Simulation summary

WC predicts that Cs2NaLiZn2Se4 (C222) has an atomic volume of 26.2 Å^3/atom.

DFT-r2SCAN gives tetragonal YGa$_{2}$ (I4$_{1}$/amd, No. 141) an avg. Bader charge (Y) of 1.65 e and an avg. Bader charge (Ga) of -0.82 e.

PET-MAD-S 1.6 (machine-learned potential) predicts that trigonal RbNaGeF$_{6}$ (P312, No. 149) has a G$_{VRH}$ of 11.17 GPa, an E$_{VRH}$ of 29.34 GPa, an elastic stiffness c11 of 45.22 GPa, an elastic stiffness c12 of 24.72 GPa, an elastic stiffness c13 of 17.12 GPa and an elastic stiffness c33 of 33.29 GPa.

DFT-r2SCAN gives hexagonal MoRuSi (P$\bar{6}$m2, No. 187) a formation energy per atom of -0.34 eV per atom.

DFT-r2SCAN predicts that tetragonal V$_{15}$WFe$_{4}$ (P4/mmm, No. 123) has a 3d-projected local density of states at the Fermi level per eV per vanadium atom of 0.89, a 5d-projected local density of states at the Fermi level per eV per tungsten atom of 0.45 and a 3d-projected local density of states at the Fermi level per eV per iron atom of 0.47.

DFT-r2SCAN predicts that rhombohedral magnesium sulfite (R$\bar{3}$, No. 148) has an elastic modulus c$_{15}$ of 2.0 GPa.

r²SCAN with HSE06 band edges gives a vacant lithium site in rhombohedral Li$_{2}$TaNbO$_{6}$ (R3, No. 146) (at (0, 0, 0) on Wyckoff site 3a, growth optimized to form this defect) a formation energy for E$_{F}$ in the middle of the band gap of 0.59 eV.

DFT-r2SCAN gives rhombohedral Rb$_{3}$(CO$_{3}$)F (R$\bar{3}$c, No. 167) a constant-volume specific heat (Cv, 298 K) of 0.466 J g⁻¹ K⁻¹.

r²SCAN+rVV10 predicts that La3Bi2S (P-3m1) has a reflectance at 450 nm of 35 %, a reflectance at 550 nm of 36 %, a reflectance at 633 nm of 35 % and a reflectance at 650 nm of 35 %.

DFT-r2SCAN predicts that scheelite-type potassium perruthenate has a formation energy per atom of -1.23 eV per atom.

CHGNet 0.3.0 (machine-learned potential) predicts that VRuO4 (Cmmm) (remark: doubtful: it relaxed to a cell whose proportions differ from the given one's by over 8%) has an atomic volume of 10.7 Å^3/atom.

r²SCAN+rVV10 with HSE06 band edges predicts that a Si$_{3}$N$_{4}$(11$\bar{2}$0) [P6$_{3}$/m]/PbS(110) [Fm$\bar{3}$m] heterostructure, lattice match 3 has a valence band offset E$_{v}$(Si$_{3}$N$_{4}$) − E$_{v}$(PbS) of -3.02 eV and a conduction band offset E$_{c}$(Si$_{3}$N$_{4}$) − E$_{c}$(PbS) of 2.33 eV.

LAK predicts that cubic VCoGe (F$\bar{4}$3m, No. 216) has a calculated band gap E$_{g}$ of 1.10 eV.

DFT-r2SCAN gives orthorhombic CdSc$_{2}$O$_{4}$ (Pnma, No. 62) a total magnetic moment per atom of 0.00 Bohr magnetons per atom.

PET-OMat-S (machine-learned potential) predicts that tetragonal WPd$_{3}$ (I4/mmm, No. 139) (at a pressure of 2.5 GPa) has a min. optical phonon freq. at Γ (imag. as negative) of 115.0 1/cm.

r²SCAN+rVV10 with HSE06 band edges gives interstitial hydrogen (H_{i}) in HgBeTe2 (I-42d, No. 122) a zero-phonon line energy E$_{ZPL}$ for capture of a hole by the defect with charge 0 of 1.38 eV, a structural relaxation energy after a defect of charge 0 captures a hole of 0.42 eV, an avg. phonon energy (h⁺ capture at q = 0) of 113 meV, a classical barrier ΔE$_{b}$ for non-radiative hole capture in the 0 charge state of 0.55 eV, a free-to-bound emission peak (radiative hole capture, initial q = 0) of 0.96 eV and an emission FWHM at 300 K for hole capture in charge state 0 of 0.52 eV.